Computed values

## Cs2LiScI6 (cesium lithium scandium iodide) (space group P-3m1)
HSE06 results
ε_inf: 3.73
refractive index: 1.93
optical anisotropy Δn: 0.015
normal-incidence reflectivity from ε_∞: 0.101
electronic contribution to the polarizability: 45.1 Å³ per formula unit

## CsTmCdTe3 (space group Cmcm)
r2SCAN and r2SCAN+rVV10 results
ε_inf: 6.06
ionic dielectric constant ε_ion: 5.63
refractive index: 2.46
optical anisotropy Δn: 0.416
normal-incidence reflectivity from ε_∞: 0.178
electronic contribution to the polarizability: 32.6 Å³ per formula unit